DFT results

Within r2SCAN, V₅Ru₆Ge (P2/m) is found to have an elastic stiffness C46 of 9.4 GPa. CuAg2Zn4 (C2/m) was studied in r2SCAN, where its unscreened plasma energy of the conduction electrons equals 7.34 eV, its minimum unscreened plasma energy over polarizations equals 6.49 eV, its energy of the lowest plasmon mode equals 10.58 eV, its Q_LSP (−ε′/ε″) at 633 nm equals 1.4, its solar absorptivity of the opaque material equals 20 % and its VLT (10 nm film) equals 21 %. Within rVV10, C₁₄N₂H₆SeS (P1) (P = 4.5 GPa) (remark: without LO-TO splitting) is found to have a highest Γ-point phonon frequency of 3209 1/cm. Within LDA, U₄MoCr (P6/mmm) is found to have a B_0 of 213 GPa. Within r2SCAN, NbCd4 (I4/mmm) is found to have an atomic volume of 20.0 Å^3/atom. Within r²SCAN+rVV10, Na2LiSb (P63/mmc) is found to have a size of the Li NMR quadrupolar coupling C_Q of 0.230 MHz, a highest ν_NQR(Li) of 0.115 MHz, a principal EFG component V_zz at the Sb site of 7.07 ×10²¹ V/m², an asymmetry parameter of the electric field gradient at Sb of 0.00, a size of the Sb NMR quadrupolar coupling C_Q of 92.8 MHz and a highest ν_NQR(Sb) of 27.8 MHz. La₆US₁₂ (R3̄) was studied in r²SCAN+rVV10, where its atomic volume equals 27.3 Å^3/atom. double perovskite Ca₃WO₆ was studied in r2SCAN, where its highest principal lattice thermal conductivity (LTC) at 300 K from an r2SCAN phonon BTE calculation equals 2.72 W/mK.